{"formula": "Ba2ZnNpS5", "sg": "Cmc21", "xc": "r2SCAN+rVV10", "mean electron effective mass [electron masses]": 16.00}
{"formula": "monoclinic NpPb2Tl3Se6", "sg": "C2/m, monoclinic", "xc": "r2SCAN+rVV10", "net magnetic moment [μB per atom]": 0.00}
{"formula": "a-Si0.83Ca0.17OxNy (N/(N+O) = 0.47)", "xc": "DFT (r2SCAN)", "remark": "a learned potential made the glass", "static dielectric constant": 7.959}
{"formula": "orthorhombic Al4Cu2HfSc", "sg": "Amm2, orthorhombic", "xc": "DFT (r2SCAN)", "shear modulus [GPa]": 64.9, "Young's modulus [GPa]": 164, "Poisson ratio": 0.27, "density [g/cm³]": 5.93, "hydrostatic bulk modulus [GPa]": 117, "universal anisotropy index": 0.82}
{"formula": "monoclinic BaSe2", "sg": "C2/m, monoclinic", "xc": "r2SCAN+rVV10", "energy above hull [meV/atom]": 45, "cohesive energy [eV/atom]": 4.14, "density [g/cm³]": 5.15, "measured": "BaSe2 (ThC2 type, C2/c): density 4.94 g/cm³ (X-ray diffraction)"}
{"formula": "La6BiO12", "sg": "R-3", "xc": "DFT (r2SCAN)", "remark": "In frozen waves, with the same functional and other k-points, the mode nearest to the one at 80 cm⁻¹ lies at 90, so that frequency is doubtful", "percent change of axes for 1 percent of volume (a)": 0.34, "percent change of axes for 1 percent of volume (c)": 0.33}
{"formula": "tetragonal NiPd2Fe4Mn", "sg": "P4/mmm, tetragonal", "case": "uniaxial strain ∥ [100]: +2.4%", "xc": "MGGAC", "density of states within about 0.2 eV of the Fermi level [states/eV per atom]": 0.656, "spin polarisation near the Fermi level [%]": -61.26, "largest spin moment on one atom [μB]": 3.640}
{"formula": "cubic SnCuIrHf", "sg": "F-43m, cubic", "xc": "DFT (r2SCAN)", "mean Bader charge (Hf) [e]": 1.66, "mean Bader charge (Ir) [e]": -1.81, "mean Bader charge (Cu) [e]": -0.16, "mean Bader charge (Sn) [e]": 0.31}
{"formula": "trigonal MgBi2Ba3O9", "sg": "P-3m1, trigonal", "case": "hole carriers", "xc": "r2SCAN+SOC", "remark": "The undoped crystal's own electrons and holes change the coefficient by 10 μV/K or more up to 10²¹ per cm³ at 300 K, up to 10²¹ at 600 K and up to 10²¹ at 900 K, and the second set's often at heavier doping and lower temperature too. Those values, of which some even have their sign reversed, hang on the overlap, and on giving electrons and holes the same relaxation time. r2SCAN can close a real gap. HSE06 gives these bands a gap of 0.74 eV", "highest power factor over relaxation time (300 K) [×10¹⁰ W/(m K² s)]": 25, "highest power factor over relaxation time (600 K) [×10¹⁰ W/(m K² s)]": 32, "highest power factor over relaxation time (900 K) [×10¹⁰ W/(m K² s)]": 25}
{"formula": "Pb2Cu(OH)2Cl3", "sg": "I41/acd", "xc": "r2SCAN+SOC", "valence spin splitting [meV]": 0.00, "valence spin splitting coefficient α [eV Å]": 0.00, "conduction spin splitting [meV]": 0.00, "conduction spin splitting coefficient α [eV Å]": 0.00}
{"formula": "orthorhombic Mo3Y2O12", "sg": "Pba2, orthorhombic", "case": "Ce_Y, 4c site (0.01, 0.19, 0)", "xc": "r2SCAN with HSE06 band edges", "zero phonon line (hole capture at charge 0) [eV]": 2.70, "relaxation energy (hole capture at charge 0) [eV]": 0.88, "mean phonon energy (hole capture at charge 0) [meV]": 85, "lower bound on the Huang Rhys factor (hole capture at charge 0)": 10.4, "classical barrier to nonradiative capture (hole capture at charge 0) [eV]": 0.94, "emission peak if radiative (hole capture at charge 0) [eV]": 1.82}
{"formula": "huntite-type NdAl3B4O12", "case": "T = 600 K", "xc": "DFT (r2SCAN)", "lattice thermal conductivity (a) [W/(m K)]": 5.3, "lattice thermal conductivity (b) [W/(m K)]": 5.3, "lattice thermal conductivity (c) [W/(m K)]": 4.6}
{"formula": "cubic ZnRhRuMn", "sg": "F-43m, cubic", "xc": "DFT (r2SCAN)", "elastic constant (C11) [GPa]": 280, "elastic constant (C12) [GPa]": 159, "elastic constant (C44) [GPa]": 139}
{"formula": "CaTiF6", "sg": "R-3", "xc": "DFT (PBEsol)", "lowest optical phonon at the zone centre (negative if imaginary) [cm⁻¹]": 20.28}
{"formula": "Na6BaI8", "sg": "Fm-3m", "xc": "hybrid DFT (HSE06)", "calculated least direct gap [eV]": 4.64, "calculated band gap with spin-orbit coupling [eV]": 4.28, "calculated least direct gap with spin-orbit coupling [eV]": 4.28}
{"formula": "hexagonal CdCaGe", "sg": "P-62m, hexagonal", "xc": "DFT (r2SCAN)", "shear modulus [GPa]": 41.5, "Young's modulus [GPa]": 99.9, "Poisson ratio": 0.20, "density [g/cm³]": 5.43, "hydrostatic bulk modulus [GPa]": 55.9, "universal anisotropy index": 0.01}
{"formula": "orthorhombic VNbO5", "sg": "Pnma, orthorhombic", "xc": "r2SCAN+rVV10", "formation energy [eV per atom]": -2.73}
{"formula": "(3 1 -1) monoclinic Zr2Y2N3 surface", "sg": "C2/m, monoclinic", "xc": "DFT (r2SCAN)", "adsorption energy of F by r2SCAN [eV]": -2.849}
{"formula": "triclinic TcVNaS3", "sg": "P-1, triclinic", "xc": "hybrid DFT (HSE06)", "calculated least direct gap [eV]": 0.94}
{"formula": "triclinic Ag2Rb2F7", "sg": "P-1, triclinic", "xc": "hybrid DFT (HSE06)", "calculated band gap [eV]": 1.21}
{"formula": "cubic ZnCuNiZr", "sg": "F-43m, cubic", "xc": "DFT (r2SCAN)", "remark": "metallic, and in good metals electrons carry most of the heat", "bulk over shear modulus": 4.60, "longitudinal sound speed [km/s]": 4.84, "transverse sound speed [km/s]": 1.99, "mean sound speed [km/s]": 2.25, "Debye temperature [K]": 276, "minimum lattice thermal conductivity [W/(m K)]": 0.83}
{"formula": "L12 FeNi3", "sg": "Pm-3m", "case": "Ni 2p core level, reference: NiAl, in space group 221", "xc": "DFT (r2SCAN)", "binding energy from the Fermi level [eV]": 852.49, "binding energy shift [eV]": -0.31, "initial state part of the shift [eV]": 0.32, "screening part of the shift [eV]": -0.63}
{"formula": "gamma-MnP4", "case": "Si_P, 4a site at x = 0.03, y = 0.42, z = 0.76, growth conditions giving the lowest defect formation energy", "xc": "r2SCAN with HSE06 band edges", "formation energy with Fermi level at valence band top (charge 0) [eV]": 1.23, "formation energy with Fermi level at valence band top (charge -1) [eV]": 1.27}
{"formula": "triclinic C8H9NO4S", "sg": "P-1, triclinic", "xc": "r2SCAN+rVV10", "elastic constant (C45) [GPa]": 0.3, "elastic constant (C46) [GPa]": -4.5, "elastic constant (C56) [GPa]": 2.2}